crystal, space group, system, theory, remark, γ_surf [J m⁻²]
Ta4C3, R3m, (0001) surface, r2SCAN meta-GGA, -, 2.82
La4Cu, "I4/m, no. 87", (121) slab, GGA-PBEsol, -, 0.86
stannite-type Cu2CdSiTe4, -, "(100) slab, 12.2 Å film", r2SCAN meta-GGA, doubtful: it includes the strain energy of another functional's geometry, 0.65
La2AuGe, "P4/mmm, no. 123", "(110) slab, 10.3 Å film", BLYP, doubtful: it includes the strain energy of another functional's geometry, 0.54
CuCdNb4Br4F24, P-1, (001) surface, r2SCAN+rVV10, -, 0.13
Ag3SnGe3SiP6, "I222, no. 23", (011) slab, r2SCAN+rVV10, may be polar, 1.05
BaCu2S2, I41/amd, (001) surface, r2SCAN meta-GGA, may be polar, 0.92
Tl2Sb2TeSeS2, "P-1, no. 2", (001) slab, r2SCAN+rVV10, -, 0.24